First-principles data

Crystal & Case & Method & Remark & Result \\
\hline
Ti$_{0.3333}$O$_{0.6667}$ glass & Mn$_\text{Ti}$, site average & HSE & this method missed its lab check; a learned potential made the glass; only 2 of 6 sites gave a value & vertical charge transition level above the VBM, charge 0 to +1 0.31 eV; vertical charge transition level below the CBM, charge 0 to +1 3.96 eV; vertical charge transition level above the VBM, charge -1 to -2 4.24 eV; vertical charge transition level below the CBM, charge -1 to -2 0.03 eV \\
W$_{0.25}$O$_{0.75}$ glass & Co$_\text{W}$, site average & HSE & this method missed its lab check; a learned potential made the glass & vertical charge transition level above the VBM, charge -3 to -4 3.81 eV; vertical charge transition level below the CBM, charge -3 to -4 -0.02 eV; vertical charge transition level above the VBM, charge -4 to -3 1.42 eV; vertical charge transition level below the CBM, charge -4 to -3 2.38 eV \\